Simulation summary

full matrix elements in PBEsol, on HSE06's bands gives cubic gallium nitride an electron mobility from full matrix elements of 2000 cm²/(V s) and a hole mobility from full matrix elements of 98 cm²/(V s).